According to r²SCAN+rVV10, hexagonal SSeTi (space group P63mc) has a layer step in vacuum level of 0.02 eV, a layer thickness between outermost nuclei of 2.92 Å, a layer strain when freed of 0.0 %, a layer spacing in the crystal of 6.07 Å and a shortest contact between layers of 3.73 Å.

At the r2SCAN level, SrErCuS3 (space group Cmcm) (remark: without LO-TO splitting) shows a highest zone-center phonon of 309 cm-1.

At the r2SCAN level, full-Heusler Fe2SiTi shows a density of 6.93 g/cm³, an energy above competing phases of -37 meV/atom and a cohesive energy of 5.20 eV/atom.

According to r²SCAN+U, Ba2Fe(BO3)2 (space group P-1) (at 600 K) has a cubic forces at classical thermal displacements percent of harmonic of 21, a four phonon percent of heat carrying phonons scattering of 26 and a tunnelling percent of conductivity of 32.